Simulation summary

monoclinic AuSbS (space group C2/m, monoclinic)
functional: PBEsol
unit cell volume: 277.0 Å³
number of atoms in the cell: 12
volume per atom: 23.08 Å³

trigonal Ge2Bi2Po3Te2 (space group P-3m1, trigonal)
functional: r2SCAN+D4
unit cell volume: 294.0 Å³
number of formula units Z: 1
volume per atom: 32.67 Å³

tetragonal Li-Ni-Al compound LiNi2Al4 (space group I41/amd, tetragonal)
functional: r2SCAN
unit-cell volume: 377.7 Å³
number of formula units Z: 4
volume per atom: 13.49 Å³

rhombohedral Hf-Ru-Al compound HfRu2Al (space group R-3m, rhombohedral)
functional: PBEsol
unit cell volume (hexagonal axes): 178.9 Å³
number of formula units Z: 3

Ba2CuCr2P4 (space group Ibam)
functional: PBE
cell volume V (36 atoms): 783.0 Å³

Ba2ZrTiO6 (space group P4mm)
functional: SevenNet-0 (machine-learned potential)
volume of the conventional unit cell: 144.6 Å³
number of atoms in the cell: 10
volume per atom: 14.46 Å³

monoclinic barium molybdenum silver phosphide BaMoAgP3 (space group Pm, monoclinic)
functional: r2SCAN
unit-cell volume: 1600 Å³
number of formula units Z: 12
volume per atom: 22.22 Å³

Ba (space group Im-3m)
functional: PW91
unit cell volume (2 atoms): 125.1 Å³

cubic ordered CoGa0.5Al0.5 (space group Fm-3m, cubic)
functional: r2SCAN
unit cell volume (16 atoms): 184.2 Å³

rhombohedral lanthanum yttrium aluminum oxide LaYAl2O6 (space group R32, rhombohedral)
functional: r2SCAN
cell volume V (hexagonal axes): 316.5 Å³
number of atoms in the cell: 30

MnGaAl2 (space group I4/mmm)
functional: PBEsol
unit-cell volume: 110.0 Å³
number of formula units Z: 2

hexagonal PbCN2 (space group P63/mmc, hexagonal)
functional: WC
cell volume (Z = 2): 139.8 Å³

monoclinic Ag-Au-Zn compound Ag5AuZn4 (space group C2, monoclinic)
functional: r2SCAN
unit-cell volume (Z = 2): 317.9 Å³

hexagonal sodium niobium oxide NaNbO2 (space group P63/mmc, hexagonal)
functional: MACE-MPA-0 (machine-learned potential)
unit-cell volume: 90.69 Å³
number of formula units Z: 2

orthorhombic Cu2SiTe3 (space group Imm2, orthorhombic)
functional: LDA
conventional cell volume: 302.7 Å³
number of atoms in the cell: 12
volume per atom: 25.23 Å³

hexagonal Ti4AlC2Te (space group P-6m2, hexagonal)
functional: OFR2
unit cell volume: 115.1 Å³
number of formula units Z: 1

rhombohedral ordered Cs0.5Li0.5H (space group R3m, rhombohedral)
functional: optB88-vdW
cell volume (hexagonal axes, 12 atoms): 236.2 Å³

cubic cesium lithium aluminum hydride Cs2LiAlH6 (space group Fm-3m, cubic)
functional: AM05
unit-cell volume (Z = 4): 587.9 Å³
volume per atom: 14.70 Å³

orthorhombic Fe-Pd-Cu compound FePd2Cu (space group Fmmm, orthorhombic)
functional: PBEsol
unit cell volume (Z = 4): 210.6 Å³
volume per atom: 13.16 Å³

cubic palladium lead hydride Pd3PbH (space group Pm-3m, cubic)
functional: r2SCAN+rVV10
cell volume V (Z = 1): 69.00 Å³
volume per atom: 13.80 Å³

rhombohedral ordered HgSi0.5Ge0.5O3 (space group R-3, rhombohedral)
functional: HSE06
unit cell volume (hexagonal axes, 30 atoms): 301.5 Å³

C10H18Br2N4Te2Sn (space group P-1)
functional: rVV10
cell volume: 452.7 Å³
number of formula units Z: 1

SrCd3Ga2 (space group P6/mmm)
functional: PET-OMat-S (machine-learned potential)
remark: doubtful: it relaxed to a cell whose proportions differ from the given one's by over 8%
volume of the unit cell (Z = 1): 150.3 Å³
volume per atom: 25.05 Å³

orthorhombic copper palladium germanide Cu2PdGe (space group Fmmm, orthorhombic)
functional: r2SCAN
volume of the unit cell (Z = 8): 425.0 Å³